Calculated properties

| formula | symmetry | method | remark | result |
|---|---|---|---|---|
| Zr-Ni glass (34 at.% Ni, balance Zr) | - | DFT (r2SCAN) | a learned potential made the glass; not converged | thermopower at 300 K 1.9 μV/K |
| C₂H₈N₂ | P2₁/c | r²SCAN+rVV10 | - | formation energy -0.2 eV/atom |